Computed values

La₂Ni₃P₄ (space group P-4m2, No. 115) / PET-OMat-S (machine-learned potential) / lowest optical phonon frequency at Γ (imaginary shown as negative) 89.77 cm⁻¹
SiTe2 (space group Ibam), +1.5% biaxial strain in the (001) plane / vdW-DF-cx / lowest optical phonon frequency at Γ (imaginary shown as negative) 51.19 cm⁻¹